Simulation summary

DFT (r2SCAN) run on YAg2 [I4/mmm] finished: superconducting temperature at other mu star (0.10) = 0.00 K, superconducting temperature at other mu star (0.16) = 0.00 K
PBEsol+SOC run on Zr3RhIrIn3 [P-6] finished: superconducting temperature at other mu star (0.10) = 0.00 K, superconducting temperature at other mu star (0.16) = 0.00 K
PBEsol+SOC run on CaAu4Cd2 [I4/mmm] finished: superconducting temperature at other mu star (0.10) = 0.00 K, superconducting temperature at other mu star (0.16) = 0.00 K
DFT (r2SCAN) run on inverse perovskite Sc3InN finished: superconducting temperature at other mu star (0.10) = 0.00 K, superconducting temperature at other mu star (0.16) = 0.00 K
PBEsol+SOC run on Hf4Al3 [P6/mmm] finished: superconducting temperature at other mu star (0.10) = 0.00 K, superconducting temperature at other mu star (0.16) = 0.00 K
PBEsol+SOC run on Sr3Ir4Ga4 [I-43m] finished: superconducting temperature at other mu star (0.10) = 1.7 K, superconducting temperature at other mu star (0.16) = 0.55 K
PBEsol+SOC run on CuAu3 [Pm-3m] finished: superconducting temperature at other mu star (0.10) = 0.00 K, superconducting temperature at other mu star (0.16) = 0.00 K
DFT (r2SCAN) run on ordered Mg0.5Zn0.5Ag [Fm-3m] finished: superconducting temperature at other mu star (0.10) = 0.00 K, superconducting temperature at other mu star (0.16) = 0.00 K
PBEsol+SOC run on tungsten aluminum boride MAB phase finished: superconducting temperature at other mu star (0.10) = 0.00 K, superconducting temperature at other mu star (0.16) = 0.00 K
DFT (r2SCAN) run on Y4Co3Ga16 [P4/mmm] finished: superconducting temperature at other mu star (0.10) = 0.00 K, superconducting temperature at other mu star (0.16) = 0.00 K
DFT (r2SCAN) run on LaMg2Pd [Cmcm] finished: superconducting temperature at other mu star (0.10) = 0.45 K, superconducting temperature at other mu star (0.16) = 0.00 K
DFT (r2SCAN) run on V3Co [Pm-3n] finished: superconducting temperature at other mu star (0.10) = 0.00 K, superconducting temperature at other mu star (0.16) = 0.00 K
DFT (r2SCAN) run on Hf4AlC2S [P-6m2] finished: superconducting temperature at other mu star (0.10) = 0.00 K, superconducting temperature at other mu star (0.16) = 0.00 K